Computed values

compound  space group  theory  remark  result
Fe$_{4}$Cu$_{13}$Si$_{4}$  F-43m  GGA-PBE  -  cell volume V 1105 Å³; number of formula units Z 4
HgZnSe2  P63mc  Stillinger-Weber (force field)  -  cell volume V (8 atoms) 202.2 Å³
Mg$_{2}$WRh$_{3}$  P4/mmm  SOGGA  -  cell volume V (Z = 1) 87.01 Å³
zinc blende BP  F-43m  PET-MAD-S 1.6 (machine-learned potential)  -  cell volume V 93.58 Å³; number of atoms in the cell 8
V$_{2}$CrW  Imm2  GGA-PBEsol  doubtful: it relaxed to a cell whose proportions differ from the given one's by over 8%  cell volume V 105.3 Å³; number of atoms in the cell 8
MgNa$_{2}$SnSSe$_{3}$  Cm  BEEF-vdW  -  cell volume V (Z = 2) 478.8 Å³
rock salt BaSe  -  MACE-MPA-0+D3(BJ) (machine-learned potential)  -  cell volume V (Z = 4) 287.5 Å³
cubic GaSb  -  GGA-PBEsol  -  cell volume V (8 atoms) 228.3 Å³
Ca2GaGe  P21/m  r²SCAN  -  cell volume V (Z = 2) 203.1 Å³; volume per atom 25.39 Å³
Li$_{2}$Co$_{3}$F$_{8}$  R-3m  rev-vdW-DF2  -  cell volume V (hexagonal axes, Z = 3) 449.6 Å³; volume per atom 11.53 Å³
TiNb2Te6  C2/m  r²SCAN+rVV10  -  cell volume V 490.5 Å³; number of formula units Z 2
TaZrCN  P6$_{3}$mc  r²SCAN+SOC  -  cell volume V 94.85 Å³; number of formula units Z 2; volume per atom 11.86 Å³